First-principles data

At the DFT (r2SCAN) level, tetragonal MnV2O4 (I4_1/amd) shows a heat of formation of -2.48 eV atom⁻¹.

At the DFT (PBEsol) level, half-Heusler ScNiSb (remark: without LO-TO splitting) shows a highest-frequency Γ mode without LO–TO splitting of 247 1/cm.

At the DFT (r2SCAN) level, monoclinic KCo4O8 (P2_1/c) shows an atomic volume of 9.8 Å3/atom.

According to VASP (PBE), C impurity in strained Ge(001) under Sb (ε = +1.5%, Δμ_Sb = −0.08 eV) has a surface energy σ of 0.292 J/m², a distance to the nearest phase boundary of 0.56 eV and an E_segr of -0.0903 eV.